Calculated properties

Within DFT-r2SCAN, Mg8RuCu2 (#71) is found to have an average atomic basin volume of magnesium from Bader analysis of 7.5 Å3, an average atomic basin volume of ruthenium from Bader analysis of 57.2 Å3 and an average atomic basin volume of copper from Bader analysis of 40.6 Å3.
Sc4Zr2Sn3C3 (#15) was studied in DFT-r2SCAN, where its average atomic basin volume of scandium from Bader analysis equals 10.9 Å3, its average atomic basin volume of zirconium from Bader analysis equals 14.3 Å3, its average atomic basin volume of tin from Bader analysis equals 31.6 Å3 and its average atomic basin volume of carbon from Bader analysis equals 17.0 Å3.
Within r2SCAN+rVV10, Rb3K2TlCl6 (C2/m) is found to have an average atomic basin volume of rubidium from Bader analysis of 28.4 Å3, an average atomic basin volume of potassium from Bader analysis of 21.8 Å3, an average atomic basin volume of thallium from Bader analysis of 32.9 Å3 and an average atomic basin volume of chlorine from Bader analysis of 38.4 Å3.
SrCaLa2Ni (P4/mmm) was studied in DFT-r2SCAN, where its average atomic basin volume of strontium from Bader analysis equals 32.9 Å3, its average atomic basin volume of calcium from Bader analysis equals 19.9 Å3, its average atomic basin volume of lanthanum from Bader analysis equals 46.7 Å3 and its average atomic basin volume of nickel from Bader analysis equals 37.5 Å3.
Bi2SbS4I (#12) was studied in r2SCAN+rVV10, where its average atomic basin volume of bismuth from Bader analysis equals 22.8 Å3, its average atomic basin volume of antimony from Bader analysis equals 20.1 Å3, its average atomic basin volume of sulfur from Bader analysis equals 26.6 Å3 and its average atomic basin volume of iodine from Bader analysis equals 39.5 Å3.
Within r2SCAN+rVV10, CaMg(HAsO4)2·2H2O (#2) is found to have an average atomic basin volume of calcium from Bader analysis of 11.9 Å3, an average atomic basin volume of magnesium from Bader analysis of 4.7 Å3, an average atomic basin volume of hydrogen from Bader analysis of 1.8 Å3, an average atomic basin volume of arsenic from Bader analysis of 7.6 Å3 and an average atomic basin volume of oxygen from Bader analysis of 16.5 Å3.
Within DFT-r2SCAN, Sc10Sn3As3 (#189) is found to have an average atomic basin volume of scandium from Bader analysis of 14.0 Å3, an average atomic basin volume of tin from Bader analysis of 36.2 Å3 and an average atomic basin volume of arsenic from Bader analysis of 31.5 Å3.
GaSnI2Cl (Cmcm) was studied in r2SCAN+rVV10, where its average atomic basin volume of gallium from Bader analysis equals 24.7 Å3, its average atomic basin volume of tin from Bader analysis equals 24.3 Å3, its average atomic basin volume of iodine from Bader analysis equals 44.4 Å3 and its average atomic basin volume of chlorine from Bader analysis equals 32.1 Å3.
Within DFT-r2SCAN, SrBi2TiO6 (#146) is found to have an average atomic basin volume of strontium from Bader analysis of 16.3 Å3, an average atomic basin volume of bismuth from Bader analysis of 19.5 Å3, an average atomic basin volume of titanium from Bader analysis of 7.4 Å3 and an average atomic basin volume of oxygen from Bader analysis of 14.4 Å3.
Hf6ZnAl (#123) was studied in DFT-r2SCAN, where its average atomic basin volume of hafnium from Bader analysis equals 19.6 Å3, its average atomic basin volume of zinc from Bader analysis equals 20.8 Å3 and its average atomic basin volume of aluminum from Bader analysis equals 21.2 Å3.
Ca2ZnWN4 (#31) was studied in DFT-r2SCAN, where its average atomic basin volume of calcium from Bader analysis equals 13.2 Å3, its average atomic basin volume of zinc from Bader analysis equals 12.3 Å3, its average atomic basin volume of tungsten from Bader analysis equals 12.6 Å3 and its average atomic basin volume of nitrogen from Bader analysis equals 17.4 Å3.
SrCuAgSn2 (#119) was studied in DFT-r2SCAN, where its average atomic basin volume of strontium from Bader analysis equals 20.5 Å3, its average atomic basin volume of copper from Bader analysis equals 18.9 Å3, its average atomic basin volume of silver from Bader analysis equals 23.4 Å3 and its average atomic basin volume of tin from Bader analysis equals 29.0 Å3.
Rb3La2BiTe6 (C2/m) was studied in r2SCAN+rVV10, where its average atomic basin volume of rubidium from Bader analysis equals 30.2 Å3, its average atomic basin volume of lanthanum from Bader analysis equals 24.0 Å3, its average atomic basin volume of bismuth from Bader analysis equals 27.0 Å3 and its average atomic basin volume of tellurium from Bader analysis equals 52.0 Å3.
Within DFT-r2SCAN, SrFeTa2N4 (#63) is found to have an average atomic basin volume of strontium from Bader analysis of 14.4 Å3, an average atomic basin volume of iron from Bader analysis of 9.0 Å3, an average atomic basin volume of tantalum from Bader analysis of 10.9 Å3 and an average atomic basin volume of nitrogen from Bader analysis of 12.1 Å3.
Within DFT-r2SCAN, V3AlC (#62) is found to have an average atomic basin volume of vanadium from Bader analysis of 11.6 Å3, an average atomic basin volume of aluminum from Bader analysis of 15.4 Å3 and an average atomic basin volume of carbon from Bader analysis of 10.7 Å3.
YbNiAl (#189) was studied in DFT-r2SCAN, where its average atomic basin volume of ytterbium from Bader analysis equals 15.7 Å3, its average atomic basin volume of nickel from Bader analysis equals 22.9 Å3 and its average atomic basin volume of aluminum from Bader analysis equals 13.9 Å3.